DFT results

formula & space group & method & remark & result \\
\hline
palladium ruthenium silicide (PdRuSi) & No. 189 & GGA-PBEsol & - & unit cell volume 123.9 Å³; number of formula units Z 3; volume per atom 13.76 Å³ \\
rubidium samarium oxide (RbSmO$_2$) & No. 166 & r²SCAN & - & unit cell volume (hexagonal axes, Z = 3) 218.0 Å³; volume per atom 18.17 Å³ \\
MgPd6Sb2 & C2/m & r²SCAN & - & unit cell volume 296.1 Å³; number of formula units Z 2; volume per atom 16.45 Å³ \\
titanium arsenide (Ti$_5$As$_3$) & No. 193 & r²SCAN & - & cell volume (16 atoms) 253.8 Å³ \\
C$_{11}$H$_{11}$NOS$_2$ & No. 2 & r2SCAN+rVV10 & - & unit cell volume 521.6 Å³; number of atoms in the cell 52 \\
Ti-W-Al compound Ti$_2$WAl$_9$ & No. 69 & EAM (force field) & doubtful: it relaxed to a cell whose proportions differ from the given one's by over 8% & unit-cell volume 807.4 Å³; number of atoms in the cell 48 \\
barium hafnium zirconium phosphide (Ba$_2$HfZrP$_4$) & No. 10 & MACE-MPA-0 (machine-learned potential) & - & unit cell volume 198.9 Å³; number of formula units Z 1 \\
Mg$_2$SeS & No. 123 & r2SCAN+D3(BJ)-ATM & - & unit-cell volume 75.13 Å³; number of atoms in the cell 4 \\
zirconium niobium carbide (ZrNb$_2$C$_2$) & No. 166 & GGA-PBEsol & - & conventional cell volume (hexagonal axes, 15 atoms) 200.7 Å³; volume per atom 13.38 Å³ \\
Na & No. 229 & GGA-PBE & - & unit-cell volume 72.91 Å³; number of atoms in the cell 2 \\
Cd$_5$S$_2$Se$_3$ & No. 12 & SevenNet-l3i5 (machine-learned potential) & - & unit-cell volume 453.3 Å³; number of formula units Z 2; volume per atom 22.66 Å³ \\
LiOH & No. 129 & PET-MAD-S 1.6+D3(BJ) (machine-learned potential) & - & volume of the conventional unit cell (6 atoms) 49.48 Å³; volume per atom 8.247 Å³ \\
Mg2NbRh3 & P-3m1 & r²SCAN & - & unit cell volume 90.42 Å³; number of atoms in the cell 6 \\
Li$_{16}$Hf$_8$WMo$_7$O$_{48}$ & No. 146 & r2SCAN+U & - & unit cell volume (hexagonal axes) 2544 Å³; number of formula units Z 3 \\
aluminum gallium antimonide (AlGaSb$_2$) & No. 156 & PET-OMat-S (machine-learned potential) & - & cell volume V 120.6 Å³; number of formula units Z 1 \\
CaCdAsI & No. 25 & PBE+SOC & - & unit cell volume (4 atoms) 158.3 Å³ \\
Th$_2$NAsO & No. 1 & r²SCAN & - & unit cell volume 399.4 Å³; number of atoms in the cell 20 \\
chromium aluminum bismuth antimonide (CrAl$_{31}$Bi$_{16}$Sb$_{16}$) & No. 5 & r2SCAN+rVV10 & - & unit cell volume 3900 Å³; number of formula units Z 2 \\
Ti3W3Al2 & R32 & GGA-PBEsol & - & volume of the unit cell (hexagonal axes) 371.2 Å³; number of atoms in the cell 24; volume per atom 15.47 Å³ \\
cesium gold bromide (Cs$_4$AuBr$_3$) & No. 65 & GGA-PBEsol & - & cell volume (Z = 2) 737.0 Å³ \\
LiCuP$_2$O$_6$ & No. 15 & HSE & - & cell volume V 501.2 Å³; number of formula units Z 4 \\
delafossite AgAlO2 & R-3m & GGA-PBEsol & - & conventional cell volume (hexagonal axes, 12 atoms) 131.4 Å³ \\
bismuth niobium oxide (BiNbO$_4$) & No. 65 & MACE-MPA-0 (machine-learned potential) & - & unit-cell volume (Z = 2) 176.5 Å³; volume per atom 14.70 Å³ \\
SrSiSO$_6$ & No. 149 & PBEsol+D3(BJ) & - & cell volume 98.00 Å³; number of formula units Z 1 \\
Ba$_2$CaO$_2$I$_2$ & No. 139 & r²SCAN & - & unit cell volume (14 atoms) 391.4 Å³ \\
InGa$_2$NAs$_2$ & No. 8 & GGA-PBEsol & - & unit cell volume (12 atoms) 237.1 Å³ \\
RbZn$_2$SbH$_2$ & No. 63 & r²SCAN & - & unit cell volume 553.0 Å³; number of formula units Z 4 \\
Cu2WO4 & Fd-3m & GGA-PBEsol & - & unit cell volume (Z = 8) 631.7 Å³ \\
scandium cobalt carbide (ScCoC$_2$) & No. 38 & r²SCAN & - & volume of the unit cell (Z = 2) 83.36 Å³; volume per atom 10.42 Å³ \\
WGeSi & No. 107 & AM05 & - & volume of the unit cell 85.06 Å³; number of formula units Z 2 \\
Li$_{16}$BeFe$_8$B$_7$O$_{32}$ & No. 5 & HSE & - & unit cell volume (Z = 2) 1207 Å³ \\
Ca-La-Bi compound CaLaBi & No. 139 & r2SCAN+rVV10 & - & unit-cell volume (12 atoms) 397.4 Å³; volume per atom 33.12 Å³ \\